Formula; Space group; Theory; Result
Tl₅UTe₅; P1̄, #2; r2SCAN+rVV10; "density-of-states mass of conduction electrons 3.7 mₑ; conduction band effective density of states N_c at 300 K 1.8e+20 per cm³; separation between the lowest conduction band and the next one of the same spin 0.04 eV; hole effective mass 0.75 mₑ; hole density-of-states effective mass 1.4 mₑ; N_v at 300 K 4.4e+19 per cm³"
RbCuZrSe₂S; Cmcm, #63; r²SCAN; "density-of-states mass of conduction electrons 2.0 mₑ; conduction band effective density of states N_c at 300 K 7e+19 per cm³; splitting between the lowest and second-lowest conduction bands 0.00 eV; hole effective mass 0.57 mₑ; hole density-of-states effective mass 1.0 mₑ; N_v at 300 K 2.6e+19 per cm³"